Calculated properties

r2SCAN predicts that the (20-1) surface of Sc2CoSi2 (C2/m) (ending in Sc over ScSi) has an azimuthally averaged tensile surface stress of 0.6 N/m.
SCAN predicts that TiAl3-type Pd3In (I4/mmm) (P = 5 GPa) has a V/N of 15.4 Å³ per atom.